Computed values

r2SCAN predicts that Zn4SSeTe2 [Cm] (+3% uniaxial strain along [010]) has a volume per atom of 25.1 Å3/atom.